| compound | symmetry | theory | result |
|---|---|---|---|
| Rh₂VGe | I4/mmm, tetragonal | r²SCAN + SOC | orbital moment of V for c-axis magnetisation 0.006 μB |
| Mg₂Co₂P | P4/mbm, tetragonal | r²SCAN + SOC | orbital moment of P for c-axis magnetisation 0.006 μB; Co orbital magnetic moment (spin quantization axis along a) 0.046 μB |
| Rb₂VS₃ | Cmcm, orthorhombic | r²SCAN + SOC | V orbital magnetic moment (spin quantization axis along a) -0.015 μB; orbital moment of V for c-axis magnetisation -0.015 μB |
| MnNiSi | Pnma | r²SCAN + SOC | μ_orb of Ni (spins ∥ b) 0.008 μB; Ni orbital magnetic moment (spin quantization axis along a) 0.006 μB |
| CrMn₂InN | P4/mmm, tetragonal | r²SCAN + SOC | orbital moment of N for c-axis magnetisation -0.003 μB; N orbital magnetic moment (spin quantization axis along a) -0.001 μB |
| BaLa₂MnN₄ | Cmcm, orthorhombic | r²SCAN + SOC | μ_orb of Mn (spins ∥ b) -0.019 μB; Mn orbital magnetic moment (spin quantization axis along a) -0.015 μB |
| MnCo₂ZnC | P4/mmm, tetragonal | r²SCAN + SOC | orbital moment of Co for c-axis magnetisation 0.038 μB; Co orbital magnetic moment (spin quantization axis along a) 0.064 μB |
| Rb₄VS₄ | P4₂/nmc, tetragonal | r²SCAN + SOC | orbital moment of V for c-axis magnetisation -0.005 μB; V orbital magnetic moment (spin quantization axis along a) -0.022 μB |